First-principles data

According to DFT-r2SCAN, Ir$_{4}$ErSr (F-43m) has a minimum optical phonon frequency ω$_{min}$ at the Γ point (imaginary modes negative) of 57.41 cm⁻¹.
According to rVV10, C$_{3}$IN (P2$_{1}$/m) (using the C$_{3}$BrN cell parameters) has a minimum optical phonon frequency ω$_{min}$ at the Γ point (imaginary modes negative) of 52.81 cm⁻¹.
According to PET-OMAD-S (machine-learned potential), GaRu$_{2}$W (Fm-3m) has a minimum optical phonon frequency ω$_{min}$ at the Γ point (imaginary modes negative) of 139.1 cm⁻¹.
According to DFT-r2SCAN, NbRu3 (P63/mmc) has a minimum optical phonon frequency ω$_{min}$ at the Γ point (imaginary modes negative) of -78.96 cm⁻¹.
At the DFT-HSE06 level, BaCuGa (P-6m2) (on the lattice of BaPdGa) shows a minimum optical phonon frequency ω$_{min}$ at the Γ point (imaginary modes negative) of 84.27 cm⁻¹.
At the DFT-HSE06 level, Cu$_{3}$Ti (Fm-3m) shows a minimum optical phonon frequency ω$_{min}$ at the Γ point (imaginary modes negative) of 147.0 cm⁻¹.
At the DFT-r2SCAN level, BaAl2Se2Te2 (Cccm) (+1% uniaxial strain along [100]) shows a minimum optical phonon frequency ω$_{min}$ at the Γ point (imaginary modes negative) of 29.26 cm⁻¹, an average ε$_{∞}$ of 5.292 and a n$_{∞}$ (orientational average) of 2.300.
At the DFT-r2SCAN level, Bi$_{2}$GaAu$_{3}$ (I4/mmm) shows a minimum optical phonon frequency ω$_{min}$ at the Γ point (imaginary modes negative) of -31.92 cm⁻¹.
At the r²SCAN+rVV10 level, WZrS$_{2}$Te$_{2}$ (P3m1) (6 GPa) shows a minimum optical phonon frequency ω$_{min}$ at the Γ point (imaginary modes negative) of 34.18 cm⁻¹.
According to DFT-PBEsol, InB$_{4}$P$_{5}$ (R3m) has a minimum optical phonon frequency ω$_{min}$ at the Γ point (imaginary modes negative) of 31.20 cm⁻¹.
According to AM05, BiLiSr (P-6m2) has a minimum optical phonon frequency ω$_{min}$ at the Γ point (imaginary modes negative) of 74.02 cm⁻¹.
According to DFT-r2SCAN, ZnPtHfMg (F-43m) (15 GPa) has a minimum optical phonon frequency ω$_{min}$ at the Γ point (imaginary modes negative) of 122.8 cm⁻¹.
At the HISS level, AlCuBe$_{2}$Te$_{4}$ (I-42m) (1.5 GPa) shows a minimum optical phonon frequency ω$_{min}$ at the Γ point (imaginary modes negative) of 80.60 cm⁻¹.
At the PET-OMat-S+D3(BJ) (machine-learned potential) level, GaPSSe$_{3}$ (P1) (using the GaAsSSe$_{3}$ cell parameters) shows a minimum optical phonon frequency ω$_{min}$ at the Γ point (imaginary modes negative) of 53.31 cm⁻¹.
At the DFT-PBEsol level, ordered AlSb$_{0.6}$As$_{0.4}$ (C2) shows a minimum optical phonon frequency ω$_{min}$ at the Γ point (imaginary modes negative) of 82.63 cm⁻¹, an average ε$_{∞}$ of 11.27 and a n$_{∞}$ (orientational average) of 3.356.
At the DFT-PBEsol level, Ti4ZrV3C4 (R3m) shows a minimum optical phonon frequency ω$_{min}$ at the Γ point (imaginary modes negative) of 185.4 cm⁻¹, a phonon contribution to the basal-plane electrical resistivity at room temperature of 96.75 micro-ohm cm, a c-axis ρ$_{e}$-ph at room temperature of 67.30 micro-ohm cm, a total EPC strength λ of 0.536 and a mean free path l$_{e}$ of conduction electrons at room temperature of 2.056 nm.
According to DFT (LDA), Rb2HgF5 (P4/mmm) has a minimum optical phonon frequency ω$_{min}$ at the Γ point (imaginary modes negative) of 49.38 cm⁻¹.
At the PET-OMAD-S+D3(BJ) (machine-learned potential) level, double perovskite NbLa$_{2}$LiO$_{6}$ shows a minimum optical phonon frequency ω$_{min}$ at the Γ point (imaginary modes negative) of 78.02 cm⁻¹.
At the DFT-r2SCAN level, ordered Cs$_{0.75}$Rb$_{0.25}$AsH (P1) (1 GPa) shows a minimum optical phonon frequency ω$_{min}$ at the Γ point (imaginary modes negative) of 40.02 cm⁻¹.
According to DFT-PBEsol, InB$_{3}$PSb$_{3}$ (Pmm2) has a minimum optical phonon frequency ω$_{min}$ at the Γ point (imaginary modes negative) of 25.50 cm⁻¹.
At the DFT-PBEsol level, Ga3AsSb2 (P-3m1) shows a minimum optical phonon frequency ω$_{min}$ at the Γ point (imaginary modes negative) of 56.20 cm⁻¹.
At the MACE-MPA-0 (machine-learned potential) level, AuNiRh$_{4}$ (P4/mmm) shows a minimum optical phonon frequency ω$_{min}$ at the Γ point (imaginary modes negative) of 67.63 cm⁻¹.
At the DFT-PBEsol level, InIrFeHf (F-43m) ((110)-plane biaxial strain: -2.4%) shows a minimum optical phonon frequency ω$_{min}$ at the Γ point (imaginary modes negative) of 159.9 cm⁻¹.
At the MACE-MPA-0 (machine-learned potential) level, Pt3In (I4/mmm) shows a minimum optical phonon frequency ω$_{min}$ at the Γ point (imaginary modes negative) of 60.53 cm⁻¹.
According to DFT-HSE06, LiPdBa$_{2}$ (R3m) (using the Ba$_{2}$NiLi cell parameters) (remark: doubtful: differences from other cells or methods may come from unequal k-meshes, smearings or other settings) has a minimum optical phonon frequency ω$_{min}$ at the Γ point (imaginary modes negative) of 46.24 cm⁻¹.
According to SG4, Al$_{2}$MnV (F-43m) has a minimum optical phonon frequency ω$_{min}$ at the Γ point (imaginary modes negative) of 212.8 cm⁻¹.
At the DFT-r2SCAN level, MgS (P4$_{2}$/mnm) shows a minimum optical phonon frequency ω$_{min}$ at the Γ point (imaginary modes negative) of 59.14 cm⁻¹, an isotropic average of the lattice thermal conductivity tensor at room temperature of 20.82 W/m-K, a κ$_{L}$ perpendicular to c at room temperature of 18.40 W/m-K, a phonon thermal conductivity along the c-axis at room temperature of 25.66 W/m-K and a mean κ$_{lat}$ of the monoisotopic crystal at room temperature of 21.57 W/m-K.
According to DFT-PBEsol, RbMg4P2As (P4/mmm) (+3.6% uniaxial strain along [100], other dimensions held) has a minimum optical phonon frequency ω$_{min}$ at the Γ point (imaginary modes negative) of 17.76 cm⁻¹.
At the DFT-r2SCAN level, PdMgSrGe$_{2}$ (I-4m2) shows a minimum optical phonon frequency ω$_{min}$ at the Γ point (imaginary modes negative) of 85.98 cm⁻¹.
According to DFT-PBEsol, Sr$_{2}$CAs$_{2}$ClBr (Cm) (under uniaxial strain of -1.5% in the [010] direction) has a minimum optical phonon frequency ω$_{min}$ at the Γ point (imaginary modes negative) of 34.07 cm⁻¹.
At the PET-OMAD-S+D3(BJ) (machine-learned potential) level, SbF$_{3}$ (Ama2) (0.5 GPa) shows a minimum optical phonon frequency ω$_{min}$ at the Γ point (imaginary modes negative) of 69.82 cm⁻¹.
At the BEEF-vdW level, CuInSb (F-43m) shows a minimum optical phonon frequency ω$_{min}$ at the Γ point (imaginary modes negative) of 90.47 cm⁻¹.